Computed values

DFT (PBEsol) predicts that Mo<sub>4</sub>NbTa<sub>2</sub>W<sub>2</sub> in C2/m has a unit cell volume (Z = 2) of 289.2 Å³.